Computed values

| Compound | Space group | System | lab value | Theory | Remark | Result |
|---|---|---|---|---|---|---|
| NiAs-type BaO | P63/mmc | - | BaO (Fm-3m): linear thermal expansion coefficient 17.8 10⁻⁶/K (mean), heat capacity 45.31 J/(mol K) (298 K), standard entropy 70.42 J/(mol K) (298 K); BaO (NaCl type, Fm-3m): linear thermal expansion coefficient 12.8 10⁻⁶/K (mean coefficient on heating, labelled alpha-1000); BaO (rock salt, Fm-3m): Grüneisen parameter 1.555 (280 K) | GGA-PBEsol | - | lowest optical phonon at the zone centre (negative if imaginary) 81.80 cm⁻¹; thermal expansion coefficient across the c axis at 300 K 16.18 10⁻⁶/K; thermal expansion coefficient along the c axis at 300 K 14.60 10⁻⁶/K; mean Grüneisen parameter at 300 K 1.843; heat capacity at constant pressure at 300 K 47.64 J/(mol K); entropy at 298.15 K 67.88 J/(mol K) |
| W60B40 glass (at.%) | - | - | - | r²SCAN | a learned potential made the glass | vibrational entropy at 300 K 3.05 k_B per atom; zero-point energy 57.2 meV/atom |
| triclinic CoNi4Pt7 | P-1, no. 2 | - | - | r²SCAN | - | energy above hull 45 meV/atom; cohesive energy 5.35 eV/atom; states at Fermi level 0.91 per eV per atom; unenhanced Sommerfeld coefficient 25.8 mJ/(mol K²); density 16.84 g/cm³; formation energy with spin-orbit coupling -0.084 eV/atom |
| orthorhombic Be6Cu6Ti | Immm, no. 71 | - | - | r²SCAN | - | energy above hull 11 meV/atom; cohesive energy 4.06 eV/atom; states at Fermi level 0.47 per eV per atom; unenhanced Sommerfeld coefficient 14.4 mJ/(mol K²); density 6.11 g/cm³ |
| hexagonal MgNiP | P63/mmc, no. 194 | - | - | PBEsol+DMFT | - | electronic heat capacity coefficient γ 4.629 mJ/(mol K²) |
| YGaCl | P-3m1 | - | - | r2SCAN+rVV10 | - | energy above hull 0.0 meV/atom; cohesive energy 4.53 eV/atom; states at Fermi level 0.16 per eV per atom; unenhanced Sommerfeld coefficient 1.14 mJ/(mol K²); density 4.50 g/cm³ |
| CaSm2Ni2 | R-3m | element: Ca | - | PBEsol, harmonic | - | ratio of the lowest phonon gap's upper edge to its lower (1 if there is no gap) by PBEsol 1; zero-point energy by PBEsol 23.8 meV per atom; vibrational entropy at 298 K by PBEsol 204.5 J/(mol K); mean frequency of Ca's vibrations by PBEsol 112 cm⁻¹; mean force constant of Ca by PBEsol 31 N/m; root-mean-square displacement of Ca along one axis at 0 K by PBEsol 0.0638 Å |
| RbLa2Cl8 | Cmmm | - | - | r2SCAN+rVV10 | - | energy above hull 57 meV/atom; cohesive energy 4.28 eV/atom; states at Fermi level 0.04 per eV per atom; unenhanced Sommerfeld coefficient 1.1 mJ/(mol K²); density 3.33 g/cm³ |
| hexagonal Ag4AlBa | P-6m2, no. 187 | - | - | r²SCAN | - | energy above hull 64 meV/atom; cohesive energy 3.02 eV/atom; states at Fermi level 0.48 per eV per atom; unenhanced Sommerfeld coefficient 6.84 mJ/(mol K²); density 7.34 g/cm³ |
| monoclinic Ge2STe | P21/m, no. 11 | - | - | r²SCAN | - | vibrational entropy (50 K) 30.4 J/(mol K); vibrational entropy (100 K) 72.4 J/(mol K); vibrational entropy (200 K) 130.8 J/(mol K); vibrational entropy (298 K) 168.4 J/(mol K); vibrational entropy (600 K) 236.8 J/(mol K); vibrational entropy (1000 K) 287.2 J/(mol K) |
| rhombohedral Ca2Co3Cu | R-3m, no. 166 | on the lattice of Ca2Co3Au | - | PBEsol+DMFT | - | electronic heat capacity coefficient γ 177.72 mJ/(mol K²) |
| kieserite (MgSO4·H2O) | - | - | standard entropy 126.4 J/(mol K) for MgSO4(H2O) (kieserite, 298 K) | r²SCAN | - | vibrational entropy (50 K) 6.3 J/(mol K); vibrational entropy (100 K) 27.9 J/(mol K); vibrational entropy (200 K) 76.5 J/(mol K); vibrational entropy (298 K) 119.7 J/(mol K); vibrational entropy (600 K) 224.1 J/(mol K); vibrational entropy (1000 K) 318.6 J/(mol K) |
| ThCr2Si2-type Co2Si2Sr | - | -1% biaxial strain in the (001) plane | - | PBEsol+DMFT | - | electronic heat capacity coefficient γ 4.660 mJ/(mol K²) |
| Ca2RhNiZn | Imm2 | - | - | PBEsol+DMFT | - | electronic heat capacity coefficient γ 5.510 mJ/(mol K²) |
| monoclinic CuPdSe | C2/m, no. 12 | - | - | r²SCAN | - | energy above hull 107 meV/atom; cohesive energy 3.67 eV/atom; states at Fermi level 0.50 per eV per atom; unenhanced Sommerfeld coefficient 3.57 mJ/(mol K²); density 8.32 g/cm³ |
| cubic GaNbTi2 | Fm-3m, no. 225 | - | - | PBEsol+DMFT | - | electronic heat capacity coefficient γ 8.464 mJ/(mol K²) |
| Ca2(CO3)F2 | Pbcn | - | - | r2SCAN, harmonic | - | vibrational entropy at 298 K by r2SCAN 162.4 J/(mol K); highest phonon at Γ without the LO shift by r2SCAN 1534 cm⁻¹; most imaginary phonon (negative, or 0 if there is none) by r2SCAN 0 cm⁻¹; lowest optical phonon at Γ (negative if imaginary) by r2SCAN 45 cm⁻¹; mean phonon frequency by r2SCAN 435 cm⁻¹; zero-point energy by r2SCAN 81.0 meV per atom |
| amorphous Si76P24 oxide | - | - | - | r2SCAN+rVV10 | a learned potential made the glass | vibrational entropy at 300 K 1.72 k_B per atom; zero-point energy 106 meV/atom |
| Sm3Sb5O12 | I-43m | - | - | r²SCAN | - | isochoric heat capacity (50 K) 90 J/(mol K); isochoric heat capacity (100 K) 204 J/(mol K); isochoric heat capacity (200 K) 338 J/(mol K); isochoric heat capacity (298 K) 404 J/(mol K); isochoric heat capacity (600 K) 470 J/(mol K); isochoric heat capacity (1000 K) 488 J/(mol K) |
| tetragonal Pd4W | I4/m, no. 87 | - | - | PBEsol+DMFT | - | electronic heat capacity coefficient γ 9.740 mJ/(mol K²) |
| orthorhombic CuLaZr | Cmcm, no. 63 | - | - | r²SCAN | - | energy above hull 87 meV/atom; cohesive energy 4.54 eV/atom; states at Fermi level 0.87 per eV per atom; unenhanced Sommerfeld coefficient 6.15 mJ/(mol K²); density 6.87 g/cm³ |
| orthorhombic B2NiW2 | Immm, no. 71 | - | - | PET-OMAD-S (machine-learned potential) | - | lowest optical phonon at the zone centre (negative if imaginary) 164.7 cm⁻¹; mean linear thermal expansion coefficient at 300 K 5.907 10⁻⁶/K; mean Grüneisen parameter at 300 K 1.746; heat capacity at constant pressure at 300 K 98.80 J/(mol K); entropy at 298.15 K 103.05 J/(mol K) |
| orthorhombic CuLa2Si3 | Fmmm, no. 69 | - | - | r²SCAN | - | energy above hull 0.0 meV/atom; cohesive energy 5.10 eV/atom; states at Fermi level 0.31 per eV per atom; unenhanced Sommerfeld coefficient 4.38 mJ/(mol K²); density 5.49 g/cm³ |
| Au2In | I4/mmm | - | - | PET-OMAD-S (machine-learned potential) | - | lowest optical phonon at the zone centre (negative if imaginary) 79.21 cm⁻¹; mean linear thermal expansion coefficient at 300 K 23.48 10⁻⁶/K; thermal expansion coefficient across the c axis at 300 K 22.08 10⁻⁶/K; thermal expansion coefficient along the c axis at 300 K 26.26 10⁻⁶/K; mean Grüneisen parameter at 300 K 3.139; heat capacity at constant pressure at 300 K 78.54 J/(mol K) |
| triclinic FeMnS3Tl | P-1, no. 2 | - | - | r²SCAN | - | energy above hull 62 meV/atom; cohesive energy 3.84 eV/atom; states at Fermi level 0.35 per eV per atom; unenhanced Sommerfeld coefficient 4.92 mJ/(mol K²); density 4.95 g/cm³; formation energy with spin-orbit coupling -0.673 eV/atom |
| tetragonal Al2BLaRu2 | P4/mmm, no. 123 | - | - | r²SCAN | - | heat capacity at constant pressure at 300 K 130.8 J/(mol K); specific heat at 300 K 0.323 J/(g K); electrons part of heat capacity 1.2 J/(mol K) |
| orthorhombic Ir3Mo | Cmcm, no. 63 | - | - | PBEsol+DMFT | - | electronic heat capacity coefficient γ 6.792 mJ/(mol K²) |
| cubic Ba2MoO6Sc | Fm-3m, no. 225 | - | - | PBEsol+DMFT | - | electronic heat capacity coefficient γ 15.80 mJ/(mol K²) |
| tetragonal HfNb2Pd5Pt4 | I4/mmm, no. 139 | - | - | r²SCAN | - | energy above hull 27 meV/atom; cohesive energy 5.93 eV/atom; states at Fermi level 0.40 per eV per atom; unenhanced Sommerfeld coefficient 11.3 mJ/(mol K²); density 14.86 g/cm³; formation energy with spin-orbit coupling -0.712 eV/atom |
| trigonal Bi2PdPt | P-3m1, no. 164 | - | - | PBEsol+DMFT | - | electronic heat capacity coefficient γ 4.944 mJ/(mol K²) |
| TiZrSb | I4mm | - | - | PBEsol+DMFT | - | electronic heat capacity coefficient γ 9.204 mJ/(mol K²) |
| W2MoVO8 | Cmm2 | - | - | PBEsol+DMFT | - | electronic heat capacity coefficient γ 30.25 mJ/(mol K²) |